{"formula": "NpCsSeS", "sg": "P-3m1, trigonal", "xc": "r²SCAN+rVV10", "magnetisation [T]": 0.36}